Simulation summary

At the DFT-LDA level, Na2FrAsS4 (I-42m, No. 121) shows a unit cell volume (16 atoms) of 432.0 Å³ and a volume per atom of 27.00 Å³. At the DFT (PBE) level, Ca4Al2TaNbO12 (I4/mmm) shows a cell volume V of 473.2 Å³ and a number of formula units Z of 2. According to DFT (PBE), GaAlSc2Sb4 (P4/mmm, No. 123) has a unit cell volume of 203.7 Å³ and a number of formula units Z of 1. At the r2SCAN meta-GGA level, Au3Hf2 (I4/mmm, No. 139) shows a volume of the unit cell (10 atoms) of 188.2 Å³. At the EAM (force field) level, PtMo2W (P4/mmm, No. 123) shows a unit cell volume (4 atoms) of 67.02 Å³. According to PET-OMat-S (machine-learned potential), RuNi3Si8 (C2/m) has a volume of the conventional unit cell (Z = 2) of 330.6 Å³. At the DFT (PBEsol) level, Nb2KRbO6 (P4/mmm, No. 123) shows a volume of the conventional unit cell of 128.6 Å³, a number of formula units Z of 1 and a volume per atom of 12.86 Å³. According to r2SCAN meta-GGA, Al3NiY (Pnma, No. 62) has a unit-cell volume of 346.6 Å³ and a number of atoms in the cell of 20. At the HSEsol level, β-MoMgO4 shows a unit cell volume of 629.3 Å³, a number of formula units Z of 8 and a volume per atom of 13.11 Å³. According to AM05, γ-CuTi has a unit cell volume (Z = 2) of 55.00 Å³. According to DFT (PBEsol), AlIn5N6 (P31m, No. 157) has a conventional cell volume (12 atoms) of 174.5 Å³. At the DFT (PBEsol) level, Hg4ZnSe5 (R3m) shows a volume of the unit cell (hexagonal axes) of 829.4 Å³ and a number of atoms in the cell of 30. At the rev-vdW-DF2 level, 1T-TaS2 shows a unit cell volume of 57.26 Å³ and a number of formula units Z of 1. At the r2SCAN+rVV10 level, BiNiMn (P4/nmm, No. 129) shows a unit-cell volume (Z = 2) of 108.6 Å³. At the Stillinger-Weber (force field) level, ZnCdSe2 (P-4m2, No. 115) shows a conventional cell volume (4 atoms) of 100.4 Å³. At the PET-OMAD-S (machine-learned potential) level, AlGaBAs3 (Cm, No. 8) shows a cell volume (Z = 2) of 232.7 Å³. At the r2SCAN meta-GGA level, Co5Y2B4 (Fmmm, No. 69) shows a cell volume V of 491.9 Å³ and a number of atoms in the cell of 44. At the revTPSS level, Al3BP4 (P-4m2) shows a volume of the conventional unit cell of 145.7 Å³, a number of formula units Z of 1 and a volume per atom of 18.21 Å³. At the r2SCAN meta-GGA level, ZrAg2Sr2S5 (C2/m, No. 12) shows a conventional cell volume (Z = 2) of 451.0 Å³. According to optB88-vdW, BiAgP2S6 (P-1, No. 2) has a volume of the conventional unit cell (Z = 2) of 448.8 Å³ and a volume per atom of 22.44 Å³. According to r2SCAN meta-GGA, Sr2NF (Fd-3m, No. 227) has a cell volume V (64 atoms) of 1206 Å³. At the PBE+D3(BJ) level, Pd3TeSe5 (P3m1, No. 156) shows a unit cell volume (9 atoms) of 179.9 Å³ and a volume per atom of 19.99 Å³. According to r2SCAN+D3(BJ), SnTiS2Se2 (P-3m1, No. 164) has a unit-cell volume (12 atoms) of 271.5 Å³ and a volume per atom of 22.63 Å³. According to r2SCAN meta-GGA, Cu2Rh3Y (P6/mmm, No. 191) has a volume of the unit cell (6 atoms) of 94.98 Å³. According to DFT (PBEsol), CuZn2Y2 (C2/m, No. 12) has a unit cell volume of 397.9 Å³ and a number of atoms in the cell of 20. At the r2SCAN meta-GGA level, Nb4TiHf2C5 (P-3m1, No. 164) shows a unit cell volume of 155.0 Å³ and a number of atoms in the cell of 12. According to r2SCAN+rVV10, RhLaMgSi2 (I-4m2, No. 119) has a unit-cell volume (Z = 2) of 187.0 Å³ and a volume per atom of 18.70 Å³. According to DFT (PBEsol), Sn5Ge3C4 (P3m1, No. 156) has a cell volume V of 225.9 Å³ and a number of atoms in the cell of 12. According to DFT (PBEsol), B20 CoSi (P213, No. 198) has a conventional cell volume of 84.29 Å³ and a number of formula units Z of 4. According to r2SCAN meta-GGA, AlSb has a volume of the conventional unit cell (8 atoms) of 236.4 Å³. According to r2SCAN meta-GGA, Ni16Dy6Ge7 (Fm-3m, No. 225) has a conventional cell volume (116 atoms) of 1662 Å³. At the r2SCAN meta-GGA level, Sr3ScInSb4 (P2/m) shows a unit-cell volume of 628.4 Å³ and a number of atoms in the cell of 18.